Computed values

We ran hybrid DFT (HSE06) on a N_{Si}-Cᵢ pair in Si and found that its net spin moment at charge +1 is 0 μB, its net spin moment at charge 0 is 1 μB and its net spin moment at charge -1 is 0 μB.